DFT results

[r2SCAN+U] BaNi(SeO4)2 in R-3: ratio of bulk to shear moduli (K/G) = 1.65, speed of longitudinal sound waves = 4.52 km/s, transverse sound velocity = 2.62 km/s, average sound velocity = 2.91 km/s, θD = 362 K, minimal lattice thermal conductivity (k_min) = 0.95 W/mK
[r2SCAN] BaPt2ZnSn in I-4m2, no. 119 (remark: metallic, and in good metals electrons carry most of the heat): ratio of bulk to shear moduli (K/G) = 4.24, speed of longitudinal sound waves = 3.31 km/s, transverse sound velocity = 1.40 km/s, average sound velocity = 1.59 km/s, θD = 167 K, minimal lattice thermal conductivity (k_min) = 0.42 W/mK
[r2SCAN] CaCd2 in Imma, no. 74 (remark: metallic, and in good metals electrons carry most of the heat): ratio of bulk to shear moduli (K/G) = 2.58, speed of longitudinal sound waves = 3.38 km/s, transverse sound velocity = 1.71 km/s, average sound velocity = 1.91 km/s, θD = 192 K, minimal lattice thermal conductivity (k_min) = 0.43 W/mK
[r2SCAN] Ni9RhPt2 in P4/mmm (remark: metallic, and in good metals electrons carry most of the heat): ratio of bulk to shear moduli (K/G) = 2.30, speed of longitudinal sound waves = 5.41 km/s, transverse sound velocity = 2.84 km/s, average sound velocity = 3.17 km/s, θD = 415 K, minimal lattice thermal conductivity (k_min) = 1.2 W/mK
[r2SCAN] LaYIn3 in Cmcm, no. 63 (remark: metallic, and in good metals electrons carry most of the heat): ratio of bulk to shear moduli (K/G) = 1.82, speed of longitudinal sound waves = 3.79 km/s, transverse sound velocity = 2.13 km/s, average sound velocity = 2.38 km/s, θD = 233 K, minimal lattice thermal conductivity (k_min) = 0.49 W/mK
[r2SCAN] Sc2PdGe3 in Cm, no. 8 (remark: metallic, and in good metals electrons carry most of the heat): ratio of bulk to shear moduli (K/G) = 3.57, speed of longitudinal sound waves = 4.62 km/s, transverse sound velocity = 2.09 km/s, average sound velocity = 2.35 km/s, θD = 268 K, minimal lattice thermal conductivity (k_min) = 0.72 W/mK
[r2SCAN] Ti2Fe2IrPtAl2 in P-4m2 (remark: metallic, and in good metals electrons carry most of the heat): ratio of bulk to shear moduli (K/G) = 1.83, speed of longitudinal sound waves = 5.68 km/s, transverse sound velocity = 3.19 km/s, average sound velocity = 3.55 km/s, θD = 444 K, minimal lattice thermal conductivity (k_min) = 1.2 W/mK
[r2SCAN] Sr2MgRh3Zn4 in P-4m2, no. 115 (remark: metallic, and in good metals electrons carry most of the heat): ratio of bulk to shear moduli (K/G) = 3.02, speed of longitudinal sound waves = 4.15 km/s, transverse sound velocity = 1.99 km/s, average sound velocity = 2.24 km/s, θD = 247 K, minimal lattice thermal conductivity (k_min) = 0.62 W/mK
[r2SCAN] LaAg(SO4)2 in P-1, no. 2: ratio of bulk to shear moduli (K/G) = 2.68, speed of longitudinal sound waves = 4.87 km/s, transverse sound velocity = 2.43 km/s, average sound velocity = 2.73 km/s, θD = 347 K, minimal lattice thermal conductivity (k_min) = 0.99 W/mK
[r2SCAN] Mg3Pt3CuZn2 in P-62m (remark: metallic, and in good metals electrons carry most of the heat): ratio of bulk to shear moduli (K/G) = 2.50, speed of longitudinal sound waves = 4.43 km/s, transverse sound velocity = 2.26 km/s, average sound velocity = 2.54 km/s, θD = 308 K, minimal lattice thermal conductivity (k_min) = 0.83 W/mK
[r2SCAN] Ir6Zn5Ge in Cmmm, no. 65 (remark: metallic, and in good metals electrons carry most of the heat): ratio of bulk to shear moduli (K/G) = 2.35, speed of longitudinal sound waves = 4.83 km/s, transverse sound velocity = 2.52 km/s, average sound velocity = 2.82 km/s, θD = 351 K, minimal lattice thermal conductivity (k_min) = 0.96 W/mK
[r2SCAN] Sc3IrAg2 in Cmmm, no. 65 (remark: metallic, and in good metals electrons carry most of the heat): ratio of bulk to shear moduli (K/G) = 2.96, speed of longitudinal sound waves = 4.42 km/s, transverse sound velocity = 2.14 km/s, average sound velocity = 2.40 km/s, θD = 269 K, minimal lattice thermal conductivity (k_min) = 0.69 W/mK
[r2SCAN] delafossite AgScO2 in R-3m, no. 166: ratio of bulk to shear moduli (K/G) = 3.44, speed of longitudinal sound waves = 5.83 km/s, transverse sound velocity = 2.67 km/s, average sound velocity = 3.01 km/s, θD = 374 K, minimal lattice thermal conductivity (k_min) = 1.1 W/mK
[r2SCAN] Sr8CoMn2N8 in C2/m, no. 12 (remark: metallic, and in good metals electrons carry most of the heat): ratio of bulk to shear moduli (K/G) = 1.89, speed of longitudinal sound waves = 5.00 km/s, transverse sound velocity = 2.79 km/s, average sound velocity = 3.10 km/s, θD = 348 K, minimal lattice thermal conductivity (k_min) = 0.83 W/mK
[r2SCAN] Pt7InP2 in I4/mmm, no. 139 (remark: metallic, and in good metals electrons carry most of the heat): ratio of bulk to shear moduli (K/G) = 4.01, speed of longitudinal sound waves = 4.24 km/s, transverse sound velocity = 1.83 km/s, average sound velocity = 2.07 km/s, θD = 246 K, minimal lattice thermal conductivity (k_min) = 0.70 W/mK
[r2SCAN] Rb5Li6B11O22 in C2, no. 5: ratio of bulk to shear moduli (K/G) = 2.07, speed of longitudinal sound waves = 5.33 km/s, transverse sound velocity = 2.89 km/s, average sound velocity = 3.22 km/s, θD = 415 K, minimal lattice thermal conductivity (k_min) = 1.2 W/mK